DFT results

formula  space group  case  method  remark  result
La₀.₄₈Si₀.₄Y₀.₁₂OxNy glass (N/(N+O) = 0.28)  -  -  DFT-r2SCAN  a learned potential made the glass  formation energy per atom (ΔEf) -2.854 eV atom⁻¹
1T-ZrS₂  -  Cl on the S site, in the growth regime where the defect forms most readily  r2SCAN+rVV10 with HSE06 band edges  further charges may be stable  defect formation enthalpy with the Fermi energy at midgap -0.40 eV
zirconium aluminum tin antimonide (Zr₁₀AlSnSb₄)  I422, no. 97  -  DFT-r2SCAN  -  free-carrier plasma energy without interband screening 2.52 eV; lowest unscreened intraband plasma energy over electric-field directions 1.65 eV; energy of the lowest-lying plasmon 17.05 eV; αs (opaque sample) 47 %; visible light transmission (VLT) through a 10 nm film 32 %; hyperbolic bandwidth 0.00 eV
nickel manganese tantalum oxide (NiMnTaO₆)  P4₂nm, no. 102  -  r2SCAN+U  -  mean atomic volume 10.2 Å^3/atom
K2CePuO6  Fm-3m  -  DFT-r2SCAN  -  closest Pu–O contact distance 2.06 Å; closest Ce–O contact distance 2.23 Å; closest K–O contact distance 3.04 Å
Sc2HfSi2  P4/mbm  -  DFT-r2SCAN  -  scandium electric field gradient (Vzz) 0.41 ×10²¹ V/m²; Sc-site field-gradient asymmetry parameter 0.78; Sc quadrupolar coupling magnitude 2.16 MHz; maximum scandium nuclear quadrupole resonance (NQR) frequency 0.433 MHz; hafnium electric field gradient (Vzz) 16.4 ×10²¹ V/m²; Hf-site field-gradient asymmetry parameter 0.00
Ba₆PN₂F₃  C2/m, no. 12  -  r2SCAN and r2SCAN+rVV10  has imaginary modes  electronic part of the relative permittivity (εel) 5.33; real part of the refractive index 2.31; birefringence 0.253; below-bandgap Fresnel reflectance 0.157; electronic polarisability 41.4 Å³ per formula unit; highest polar LO phonon frequency 382 1/cm
C₃₈H₄₀Cl₆N₆O₂S₂  P1̄, no. 2  -  r2SCAN+D3(BJ)  doubtful: the cell isn't fully relaxed  direction-averaged hole mass mh (harmonic mean) 0.984 m0